Computed values

Formula & Space group & Method & Result \\
\hline
KHfS2 & R-3m & DFT-PBEsol & unit cell volume (hexagonal axes, Z = 3) 254.7 Å³; volume per atom 21.23 Å³ \\
CdZnSn$_2$O$_6$ & R3 & MACE-MPA-0 (machine-learned potential) & unit cell volume (hexagonal axes) 379.7 Å³; number of formula units Z 3 \\